crystal	space group	theory	remark	result
amorphous Hf83Y12Si5 oxide	-	r2SCAN+rVV10	a learned potential made the glass	density 8.610 g/cm³; Young's modulus 143.348 GPa; mean coordination of the cations 6.284; mean bond length 2.113 Å; formation energy -3.706 eV/atom
MoSSe	Pmn2$_{1}$, no. 31	r2SCAN+rVV10	-	density 5.784 g/cm³; mean distance to the nearest neighbour 2.451 Å; lattice constant a 3.225 Å; lattice constant b 5.892 Å; lattice constant c 12.51 Å; mean distance from the Mo site to its 6 nearest neighbours 2.501 Å
MnFeAl	Pnma, no. 62	r²SCAN	-	density 5.80 g/cm³; energy above competing phases 25 meV/atom; cohesive energy 4.04 eV/atom; states at Fermi level 0.45 per eV per atom
Li2PdBr4	Cmce	r2SCAN+rVV10	-	density 4.56 g/cm³; energy above competing phases 9 meV/atom; cohesive energy 3.10 eV/atom